Calculated properties

When ZnRuO4 (P2/c) is calculated with r2SCAN, the mean Bader charge on zinc atoms is 1.46 e, the mean Bader charge on ruthenium atoms is 2.24 e and the mean Bader charge on oxygen atoms is -0.93 e.

When monoclinic ScMnY2S6 (#14) is calculated with r2SCAN, the mean Bader charge on yttrium atoms is 2.05 e, the mean Bader charge on manganese atoms is 1.36 e, the mean Bader charge on scandium atoms is 1.85 e and the mean Bader charge on sulfur atoms is -1.22 e.

When Y6As2TeSe3 (C2/m) is calculated with r2SCAN+rVV10, the mean Bader charge on yttrium atoms is 1.72 e, the mean Bader charge on arsenic atoms is -2.03 e, the mean Bader charge on tellurium atoms is -1.47 e and the mean Bader charge on selenium atoms is -1.60 e.

We ran r2SCAN+rVV10 on monoclinic Bi5Sb7 (#8) and found that its mean Bader charge on bismuth atoms is 0.23 e and its mean Bader charge on antimony atoms is -0.17 e.

When Y3Cu2Si4 (C2/m) is calculated with r2SCAN, the mean Bader charge on yttrium atoms is 1.70 e, the mean Bader charge on copper atoms is -0.78 e and the mean Bader charge on silicon atoms is -0.88 e.

We ran r2SCAN on orthorhombic ZnCs2H4 (#62) and found that its mean Bader charge on cesium atoms is 0.80 e, its mean Bader charge on zinc atoms is 0.60 e and its mean Bader charge on hydrogen atoms is -0.55 e.

We ran r2SCAN on tetragonal Cu2DyTbO2Se2 (#99) and found that its mean Bader charge on terbium atoms is 2.10 e, its mean Bader charge on dysprosium atoms is 2.11 e, its mean Bader charge on copper atoms is 0.35 e, its mean Bader charge on oxygen atoms is -1.39 e and its mean Bader charge on selenium atoms is -1.07 e.

When monoclinic MoGdBa2O6 (#12) is calculated with r2SCAN+U, the mean Bader charge on barium atoms is 1.58 e, the mean Bader charge on gadolinium atoms is 2.10 e, the mean Bader charge on molybdenum atoms is 2.66 e and the mean Bader charge on oxygen atoms is -1.32 e.

We ran r2SCAN+rVV10 on monoclinic Np2LaTl3S6 (#12) and found that its mean Bader charge on thallium atoms is 0.59 e, its mean Bader charge on lanthanum atoms is 1.88 e, its mean Bader charge on neptunium atoms is 1.88 e and its mean Bader charge on sulfur atoms is -1.23 e.

When B2 CoAl (Pm-3m) is calculated with r2SCAN, the mean Bader charge on cobalt atoms is -2.03 e and the mean Bader charge on aluminum atoms is 2.03 e.

When orthorhombic AlV6Ti (#38) is calculated with r2SCAN, the mean Bader charge on titanium atoms is 0.88 e, the mean Bader charge on vanadium atoms is -0.07 e and the mean Bader charge on aluminum atoms is -0.45 e.

We ran r2SCAN on monoclinic Ga8CuPd2 (#12) and found that its mean Bader charge on palladium atoms is -0.80 e, its mean Bader charge on copper atoms is -0.14 e and its mean Bader charge on gallium atoms is 0.22 e.